First-principles data

[r2SCAN+DMFT at 600 K] ScTi2N3 (space group Immm): relative DMFT spectral weight of the magnetic ions at the poorer gap edge (taken as 0 for no gap or a gap set by a wide band) = 0.00 %
[r2SCAN+DMFT at 600 K with a fixed double counting] Heusler Co2FeSn, double counting: fixed, kelvin: 600: relative DMFT spectral weight of the magnetic ions at the poorer gap edge (taken as 0 for no gap or a gap set by a wide band) = 0.00 %
[PBEsol+DMFT at 600 K with a fixed double counting] tetragonal Mn2B, double counting: fixed, bands: pbesol, kelvin: 600: relative DMFT spectral weight of the magnetic ions at the poorer gap edge (taken as 0 for no gap or a gap set by a wide band) = 0.00 %, DMFT lasting moment m averaged over the Mn sites = 0.60 μ_B
[r2SCAN+DMFT at 600 K] monoclinic Cr5 N2 Zn1 (space group C2/m), double counting: following, bands: r2scan, kelvin: 600: relative DMFT spectral weight of the magnetic ions at the poorer gap edge (taken as 0 for no gap or a gap set by a wide band) = 0.00 %
[PBEsol+DMFT at 600 K] tetragonal Ca1 Mg1 Nb2 O6 (space group P4_2/nmc), double counting: following, bands: pbesol, kelvin: 600: relative DMFT spectral weight of the magnetic ions at the poorer gap edge (taken as 0 for no gap or a gap set by a wide band) = 0.00 %
[r2SCAN+DMFT at 600 K with J = 0.32 eV and a fixed double counting] PdVSe4 (space group R-3m), j: 0.32, double counting: fixed, bands: r2scan, kelvin: 600: relative DMFT spectral weight of the magnetic ions at the poorer gap edge (taken as 0 for no gap or a gap set by a wide band) = 0.00 %
[PBEsol+DMFT at 600 K with a fixed double counting] Y3Fe4Ni2Ge6 (space group I4/mmm), double counting: fixed, bands: pbesol, kelvin: 600: relative DMFT spectral weight of the magnetic ions at the poorer gap edge (taken as 0 for no gap or a gap set by a wide band) = 0.00 %
[r2SCAN+DMFT at 600 K] hollandite-type KRu4O8, double counting: following, bands: r2scan, kelvin: 600: relative DMFT spectral weight of the magnetic ions at the poorer gap edge (taken as 0 for no gap or a gap set by a wide band) = 0.00 %